Crystal & Symmetry & Functional & Result \\
\hline
PdPt5Cu2 & I4/mmm & PET-OMat-S (machine-learned potential) & volume of the unit cell (Z = 2) 234.2 Å³ \\
Zr3Co3Ge3H2 & P-62m, #189 & DFT-r2SCAN & unit cell volume (Z = 1) 141.7 Å³; volume per atom 12.88 Å³ \\
TaSbS5 & I4mm, #107 & MACE-MPA-0 (machine-learned potential) & cell volume V 496.6 Å³; number of atoms in the cell 14 \\
ZrAsS & Immm, #71 & DFT-r2SCAN & cell volume V 232.4 Å³; number of formula units Z 4 \\
ZrVMoGe2 & Pmc21, #26 & DFT-r2SCAN & volume of the conventional unit cell (10 atoms) 162.0 Å³; volume per atom 16.20 Å³ \\
K2VCl5Br & I4mm, #107 & DFT-r2SCAN & volume of the unit cell 475.7 Å³; number of formula units Z 2 \\
brannerite-type UTi2O6 & - & DFT-PBEsol & unit cell volume (18 atoms) 218.1 Å³ \\
In3GaSe2S2 & P3m1, #156 & PET-OMat-S+D3(BJ) (machine-learned potential) & volume of the unit cell 213.3 Å³; number of formula units Z 1; volume per atom 26.67 Å³ \\